DFT-PBEsol gives BaRu (No. 194) a ΔEf of 0.47 eV/atom.
r2SCAN+rVV10 gives LiScCl4 (P2/m) a ΔE_hull of 17 meV atom⁻¹, an E_coh per atom of 4.21 eV/atom and a ρ of 2.39 g cm⁻³.
DFT-PBEsol gives Ti2TaNbRu4 (No. 123) (remark: without LO-TO splitting) a maximum zone-center phonon frequency (no LO-TO splitting) of 250 1/cm.
r2SCAN+U predicts that MnTiO4 (No. 14) has a shear modulus of 123 GPa and a Young's modulus E of 315 GPa.
r2SCAN+rVV10 predicts that KY2AgSe4 (Cmcm) has a calculated band gap of 1.45 eV.
DFT-r2SCAN gives ScZr2C2 (No. 71) a ΔEf of -0.77 eV/atom.
r2SCAN+DMFT at 600 K with a fixed double counting gives Nb6Mn6BeSi5 (No. 189) (double counting: fixed, bands: r2scan, kelvin: 600) a minimum of the magnetic-ion character at the VBM and at the CBM (DMFT, 0 if gapless or if the gap is set by a wide band) of 0.00 %.
r2SCAN+rVV10 with HSE06 band edges gives cubic Y2O3(110) on cubic CuCl(110) a hole barrier from Y2O3 into CuCl of -2.42 eV and an electron barrier from CuCl into Y2O3 of 0.89 eV.
DFT-r2SCAN gives YO0.91N0.39 on top of ML MoS2 (remark: a learned potential made the glass; this method failed its lab check) a dielectric film density of 4.781 g cm⁻³ and an ε∞ of the gate dielectric of 4.551.
r2SCAN+U gives Cu2AuF6 (No. 15) a dNN(Cu–F) of 1.87 Å and a dNN(Au–F) of 2.09 Å.
DFT-PBEsol gives AlBN2 (P3m1) (+0.75% biaxial strain in the (0001) plane) a relative change in the (0001) interplanar spacing of -0.272 %.
r2SCAN+rVV10 gives C9H20N2O4 (No. 4) a N 2p orbital occupancy per atom of 3.9 and an occupied N 2p band center relative to the valence band maximum of -6.53 eV.
DFT-r2SCAN predicts that PbCu2O3 (No. 65) has a ΔEf of -0.78 eV/atom.
DFT-r2SCAN predicts that Li2Au3 (No. 213) has a ρ of 12.86 g cm⁻³, an energy relative to competing phases of 88 meV atom⁻¹, an E_coh per atom of 3.07 eV/atom and a DOS at EF of 0.31 per eV per atom.
DFT-HSE06 predicts that Cs3SrMn2F9 (No. 164) has a calculated lowest direct bandgap of 5.86 eV.
r2SCAN+rVV10 gives Y2ZnSb4 (P-4m2) a N(EF) with SOC of 0.31 per eV per atom.
DFT-r2SCAN predicts that TiCr3Pd12 (P4/mmm) has a cell volume per atom of 14.8 A^3/atom.
DFT-r2SCAN gives Zn4P6N12Te (I-43m) a Te 5s orbital occupancy per atom of 1.8, an occupied Te 5s band center relative to the valence band maximum of -9.90 eV, a Te 5p orbital occupancy per atom of 5.1 and an occupied Te 5p band center relative to the valence band maximum of -0.91 eV.
DFT (LDA) predicts that GaP (P42/mnm) has a ΔEf of -0.30 eV/atom. Experimentally, GaP (cubic, F-43m) has a formation enthalpy of -102.5 kJ/mol (298 K).
DFT-r2SCAN gives La3Cu2Sn2 (No. 71) a total spin magnetic moment with spin-orbit coupling of 0.80 μB per formula unit.
r2SCAN+rVV10 shifted to the HSE06 gap gives C4H8Cl2GeO2 (C2/c) a refractive index (589 nm, nearly ⊥ bc plane) of 1.73, a refractive index at 589 nm for light polarized along b of 1.80 and a n at 589 nm along the indicatrix axis 4° from the crystallographic c axis of 1.81.
r2SCAN+rVV10 with HSE06 band edges predicts that a Mg atom occupying a Sm lattice site in NaSmSe2 (No. 166) has a FWHM at 300 K of the luminescence from electron capture by a centre of charge 0 of 0.40 eV.
r2SCAN+rVV10 predicts that a fluorite-type PtIn2(111)/TiO2(112) [I41/amd] stack (remark: this method failed a lab check: work of separation) has a work of interfacial separation of 0.606 J/m2.
RPA+ on HSE06's orbitals gives F migration by the interstitial mechanism in LaAlO3 (rhombohedral, charge +1) (remark: r2SCAN's barrier changed by +0.34 eV from the smaller supercell to the larger, so it may not be converged in the cell's size; At the highest saddle the closed shell isn't the lowest electronic state; r2SCAN's value in the smaller cell, where this and the later corrections are taken, differs from the larger cell's by 0.42 eV; In earlier runs, with structures that HSE06 relaxed itself, its barrier was 2.61 eV, so r2SCAN's may not suit this or the later methods; The program warned of gap_may_close; this method missed its lab check) an E_mig (within the (0 0 1) plane) of 2.72 eV.